Computed values

When Rb2PbO3 (Cmc21) is calculated with HSE06, the conventional cell volume (24 atoms) is 493.0 Å³ and the volume per atom is 20.54 Å³. We ran r2SCAN+rVV10 on Sn₃Se₂Br₂ (C2/m) and found that its conventional cell volume (14 atoms) is 417.6 Å³. We ran PET-OMat-S+D3(BJ) (machine-learned potential) on Cd5S3SeTe (Imm2) and found that its conventional cell volume is 552.7 Å³, its number of atoms in the cell is 20 and its volume per atom is 27.64 Å³. We ran AM05 on YScTa₂O₈ (P2) and found that its conventional cell volume is 144.2 Å³ and its number of formula units Z is 1. We ran LDA on Ta₄GaTe₄S₄ (F4̄3m) and found that its conventional cell volume (Z = 4) is 1217 Å³. When HfGe (Pnma) is calculated with HSE06, the conventional cell volume is 145.6 Å³ and the number of atoms in the cell is 8. When ordered AlP₀.₅As₀.₅ (Pmc2₁) is calculated with PBEsol, the conventional cell volume (8 atoms) is 173.6 Å³ and the volume per atom is 21.70 Å³. We ran PET-OMAD-S (machine-learned potential) on tetragonal TiH₂ and found that its conventional cell volume is 41.71 Å³, its number of atoms in the cell is 6 and its volume per atom is 6.952 Å³. We ran SOGGA11 on Ta₆W₄CuRh (I4/mmm) and found that its conventional cell volume is 406.2 Å³ and its number of formula units Z is 2. We ran PBEsol on Cu₃AlRh₂O₆ (C2/m) and found that its conventional cell volume is 263.8 Å³ and its number of atoms in the cell is 24. We ran LDA on zinc blende AlN and found that its conventional cell volume is 82.23 Å³ and its number of atoms in the cell is 8. When KScGe₂O₆ (C2/c) is calculated with r2SCAN, the conventional cell volume is 527.2 Å³, the number of atoms in the cell is 40 and the volume per atom is 13.18 Å³.